First-principles data

| Compound | Space group | Theory | Result |
|---|---|---|---|
| Ba$_{2}$PtZn | Amm2 | DFT (r2SCAN) | average volume per atom 33 Å^3/atom |
| Fe2Co5AlB2 | P4/mbm | DFT (r2SCAN) | average net Bader charge per Fe atom 0.66 e; average net Bader charge per Co atom -0.51 e; average net Bader charge per Al atom 1.98 e; average net Bader charge per B atom -0.38 e |
| NaSrCrO$_{4}$ | P2$_{1}$/m | r2SCAN+U | Cr–O nearest-neighbor distance 1.66 Å; Na–O nearest-neighbor distance 2.33 Å; Sr–O nearest-neighbor distance 2.50 Å |
| YSc$_{2}$Pt$_{2}$In$_{3}$ | Amm2 | DFT (r2SCAN) | B$_{0}$ 96 GPa |